Calculated properties

## YAu5 (space group F-43m)
r2SCAN results
formation energy from the elements: -0.47 eV/atom

## C10H16N6O4S (space group P-1)
HSE06 results
theoretical energy gap: 4.97 eV

## K3InAs2 (space group Ibam)
r2SCAN+rVV10 results
m*_DOS (electrons): 0.16 m0
300 K effective density of conduction-band states NC: 1.6e+18 cm^-3
energy difference between the first and second conduction bands: 1.18 eV
hole effective mass: 2.7 m0
hole DOS mass mdh: 3.9 m0
effective density of states in the valence band at 300 K: 1.9e+20 cm^-3

## Sc(H2PO4)3 (space group R3c)
r2SCAN results
principal component of the electric field gradient at the scandium site: 0.55 ×10²¹ V/m²
ηQ(Sc): 0.00
absolute value of the nuclear quadrupole coupling constant of scandium: 2.91 MHz
position of the highest-frequency peak in the scandium NQR spectrum: 0.624 MHz
principal component of the electric field gradient at the phosphorus site: -4.77 ×10²¹ V/m²
ηQ(P): 0.61

## Pd5S2 (space group C2/c)
PET-OMAD-S (machine-learned potential) results
formation energy from the elements: -0.27 eV/atom

## Mg2Ir3PdSn4 (space group P-4m2)
r2SCAN results
formation energy from the elements: -0.19 eV/atom

## LuTaSe4 (space group P2/c)
r2SCAN results
average distance from the Se site to the atoms in its nearest-neighbour shell: 2.527 Å

## melilite-type Ba2CoSi2O7
r2SCAN+U results
density: 4.53 g cm⁻³
energy above the lowest-energy combination of other phases: -18 meV per atom

## bilayer with In2Se3-tet on top of Bi2Se3
r2SCAN+rVV10 with HSE06 band edges results
remark: unreliable, as it has next to no gap; this method failed a lab check: barrier for holes
valence-band offset (bottom layer minus the top layer): -0.827 eV

## MnNi9Ga2 (space group P4/mmm)
r2SCAN + spin-orbit coupling results
magnetic polarization J (spin only): 0.65 T

## PbS (space group Pnma)
r2SCAN+rVV10 results
distance to the convex hull: 14 meV per atom
energy of cohesion: 3.75 eV/atom
density: 7.58 g cm⁻³
formation enthalpy with spin-orbit coupling: -0.549 eV/atom
observed: PbS (Fm-3m): cohesive energy = 574.2 kJ/mol (298 K), formation enthalpy = -100.4 kJ/mol (298 K); PbS (rock salt, Fm-3m): density = 7.6 g/cm³ (300 K)

## Ba2ScIrO6 (space group Fm-3m)
r2SCAN results
TC: 242 K
mean-field transition temperature TMF: 328 K
Weiss temperature: 328 K
bandwidth of the spin-wave dispersion: 131 meV

## Zn3SO2 (space group Pm)
LDA results
remark: doubtful: it includes the strain energy of another functional's geometry
formation energy from the elements: -1.32 eV/atom

## La2PtZn4Ga3 (space group P-4m2)
r2SCAN results
electronic density of states at the Fermi level N(EF): 0.53 per eV per atom

## K2NaGaAs2 (space group Ibam)
HSE06 + spin-orbit coupling results
undoped Seebeck coefficient α at 900 K (scattering rate ∝ DOS): -888 μV/K

## HfNbMn3Ge (space group P63mc), (21-30) surface
r2SCAN results
E_vac − EF: 3.93 eV

## Co2CrGa (space group Fm-3m)
r2SCAN results
Ga 4p electron count per atom (filled states): 2.6
Ga 4p-band center vs. EF (occupied states): -3.72 eV

## Zr4PN2 (space group Cmcm)
r2SCAN results
N_4d(EF) of Zr in states/(eV·Zr atom): 0.59
N_3p(EF) of P in states/(eV·P atom): 0.078
N_2p(EF) of N in states/(eV·N atom): 0.083

## Pb2Zn5S5Te2 (space group R3m)
HSE06 results
effective mass of electrons: 0.81 m0

## V3Co4Ga (space group P4/mmm)
r2SCAN results
imaginary part of the dielectric constant due to interband transitions at 0.5 eV: 51
imaginary part of the dielectric constant due to interband transitions at 0.75 eV: 26
imaginary part of the dielectric constant due to interband transitions at 1 eV: 21
imaginary part of the dielectric constant due to interband transitions at 1.25 eV: 23
imaginary part of the dielectric constant due to interband transitions at 1.5 eV: 22
imaginary part of the dielectric constant due to interband transitions at 2 eV: 36

## ThSe2(100) [Pnma]/SiC(110) [F-43m] junction
r2SCAN+rVV10 with HSE06 band edges results
valence-band offset (film minus the substrate): 0.73 eV
conduction-band offset (film minus the substrate): -0.44 eV

## Nb2RhPt (space group P4/mmm)
r2SCAN results
volume: 15.9 Å3/atom

## Ca2TiTaO6 (space group P2_1/m)
r2SCAN+U and HSE06 results
optical dielectric constant: 4.44
ε_ion: 22.2
refraction index: 2.11
birefringence Δn: 0.060
sub-bandgap reflectance: 0.127
electronic polarizability αe: 15.2 Å³ per formula unit

## Au3In2 (space group P-3m1), (10-10) surface, ending in half a plane of AuIn over Au and, on the other side, ending in half a plane of AuIn over AuIn
r2SCAN results
mean specific surface energy: 0.82 J m⁻²
azimuthally averaged mean surface stress (tensile > 0): 1.4 N/m